When Ca3Pt4Si4 in Immm is calculated with DFT-r2SCAN, the plasma energy is 4.48 eV, the RMS Fermi velocity is 5.63 ×10⁵ m/s, the resistivity–mean free path product (ρλ) is 14.8 ×10⁻¹⁶ Ω m², the lowest Drude plasma frequency is 3.26 eV, the largest principal plasma frequency is 5.62 eV and the ρλ along the most favorable axis is 9.87 ×10⁻¹⁶ Ω m².
When MnRh4AuGa2 in P4/mmm is calculated with DFT-r2SCAN, the plasma energy is 4.25 eV, the RMS Fermi velocity is 4.11 ×10⁵ m/s, the resistivity–mean free path product (ρλ) is 13.7 ×10⁻¹⁶ Ω m², the lowest Drude plasma frequency is 3.79 eV, the largest principal plasma frequency is 4.46 eV and the ρλ along the most favorable axis is 12.1 ×10⁻¹⁶ Ω m².
When monoclinic Zr₂SeS₂ in C2/c, monoclinic is calculated with DFT-r2SCAN, the plasma energy is 4.05 eV, the RMS Fermi velocity is 5.35 ×10⁵ m/s, the resistivity–mean free path product (ρλ) is 17.1 ×10⁻¹⁶ Ω m², the lowest Drude plasma frequency is 2.85 eV, the largest principal plasma frequency is 4.92 eV and the ρλ along the most favorable axis is 12.2 ×10⁻¹⁶ Ω m².
We ran DFT-r2SCAN on Au2GaAl6 in Immm and found that its plasma energy is 4.82 eV, its RMS Fermi velocity is 9.47 ×10⁵ m/s, its resistivity–mean free path product (ρλ) is 21.9 ×10⁻¹⁶ Ω m², its lowest Drude plasma frequency is 4.70 eV, its largest principal plasma frequency is 5.03 eV and its ρλ along the most favorable axis is 20.6 ×10⁻¹⁶ Ω m².
We ran DFT-r2SCAN on tetragonal Pt₁₂Sn₃Bi in P4/mmm, tetragonal and found that its plasma energy is 2.28 eV, its RMS Fermi velocity is 3.60 ×10⁵ m/s, its resistivity–mean free path product (ρλ) is 37.1 ×10⁻¹⁶ Ω m², its lowest Drude plasma frequency is 1.80 eV, its largest principal plasma frequency is 2.49 eV and its ρλ along the most favorable axis is 31.2 ×10⁻¹⁶ Ω m².
When tetragonal Zr₄ZnSi in P4/mcc, tetragonal is calculated with DFT-r2SCAN, the plasma energy is 3.25 eV, the RMS Fermi velocity is 2.80 ×10⁵ m/s, the resistivity–mean free path product (ρλ) is 14.4 ×10⁻¹⁶ Ω m², the lowest Drude plasma frequency is 2.88 eV, the largest principal plasma frequency is 3.89 eV and the ρλ along the most favorable axis is 10.9 ×10⁻¹⁶ Ω m².
When tetragonal La₅PtCu₂ in I4/mcm, tetragonal is calculated with DFT-r2SCAN, the plasma energy is 1.87 eV, the RMS Fermi velocity is 2.24 ×10⁵ m/s, the resistivity–mean free path product (ρλ) is 34.4 ×10⁻¹⁶ Ω m², the lowest Drude plasma frequency is 1.83 eV, the largest principal plasma frequency is 1.90 eV and the ρλ along the most favorable axis is 33.7 ×10⁻¹⁶ Ω m².
We ran DFT-r2SCAN on Hf3TiSb2As2 in P3m1 and found that its plasma energy is 2.29 eV, its RMS Fermi velocity is 3.73 ×10⁵ m/s, its resistivity–mean free path product (ρλ) is 38.6 ×10⁻¹⁶ Ω m², its lowest Drude plasma frequency is 1.85 eV, its largest principal plasma frequency is 2.48 eV and its ρλ along the most favorable axis is 33.2 ×10⁻¹⁶ Ω m².
When Zr3Cu2Zn in Cmmm is calculated with DFT-r2SCAN, the plasma energy is 3.07 eV, the RMS Fermi velocity is 3.18 ×10⁵ m/s, the resistivity–mean free path product (ρλ) is 18.7 ×10⁻¹⁶ Ω m², the lowest Drude plasma frequency is 2.94 eV, the largest principal plasma frequency is 3.15 eV and the ρλ along the most favorable axis is 17.6 ×10⁻¹⁶ Ω m².
We ran DFT-r2SCAN on Mn2TiGa in P4/mmm and found that its plasma energy is 3.40 eV, its RMS Fermi velocity is 3.83 ×10⁵ m/s, its resistivity–mean free path product (ρλ) is 17.4 ×10⁻¹⁶ Ω m², its lowest Drude plasma frequency is 2.70 eV, its largest principal plasma frequency is 4.48 eV and its ρλ along the most favorable axis is 10.9 ×10⁻¹⁶ Ω m².
When orthorhombic EuPdIn₂ in Cmcm, orthorhombic is calculated with DFT-r2SCAN, the plasma energy is 3.98 eV, the RMS Fermi velocity is 5.03 ×10⁵ m/s, the resistivity–mean free path product (ρλ) is 17.2 ×10⁻¹⁶ Ω m², the lowest Drude plasma frequency is 3.80 eV, the largest principal plasma frequency is 4.29 eV and the ρλ along the most favorable axis is 15.4 ×10⁻¹⁶ Ω m².
We ran DFT-r2SCAN on orthorhombic SrPtZn₂Sn in Imm2, orthorhombic and found that its plasma energy is 5.02 eV, its RMS Fermi velocity is 6.63 ×10⁵ m/s, its resistivity–mean free path product (ρλ) is 14.2 ×10⁻¹⁶ Ω m², its lowest Drude plasma frequency is 4.25 eV, its largest principal plasma frequency is 5.41 eV and its ρλ along the most favorable axis is 12.0 ×10⁻¹⁶ Ω m².
When Nd3Bi7 in Immm is calculated with r2SCAN+rVV10, the plasma energy is 2.95 eV, the RMS Fermi velocity is 4.52 ×10⁵ m/s, the resistivity–mean free path product (ρλ) is 29.7 ×10⁻¹⁶ Ω m², the lowest Drude plasma frequency is 2.24 eV, the largest principal plasma frequency is 3.48 eV and the ρλ along the most favorable axis is 22.3 ×10⁻¹⁶ Ω m².
When rhombohedral Sc₂Zr₂Rh₃ in R3̄m, rhombohedral is calculated with DFT-r2SCAN, the plasma energy is 3.97 eV, the RMS Fermi velocity is 4.85 ×10⁵ m/s, the resistivity–mean free path product (ρλ) is 16.4 ×10⁻¹⁶ Ω m², the lowest Drude plasma frequency is 3.08 eV, the largest principal plasma frequency is 4.35 eV and the ρλ along the most favorable axis is 13.8 ×10⁻¹⁶ Ω m².
When orthorhombic EuSi in Cmcm, orthorhombic is calculated with DFT-r2SCAN, the plasma energy is 2.38 eV, the RMS Fermi velocity is 2.67 ×10⁵ m/s, the resistivity–mean free path product (ρλ) is 26.9 ×10⁻¹⁶ Ω m², the lowest Drude plasma frequency is 1.71 eV, the largest principal plasma frequency is 3.07 eV and the ρλ along the most favorable axis is 17.1 ×10⁻¹⁶ Ω m².
We ran r2SCAN+rVV10 on monoclinic TlPdSe in C2/m, monoclinic and found that its plasma energy is 1.66 eV, its RMS Fermi velocity is 4.70 ×10⁵ m/s, its resistivity–mean free path product (ρλ) is 89.0 ×10⁻¹⁶ Ω m², its lowest Drude plasma frequency is 0.86 eV, its largest principal plasma frequency is 2.10 eV and its ρλ along the most favorable axis is 55.2 ×10⁻¹⁶ Ω m².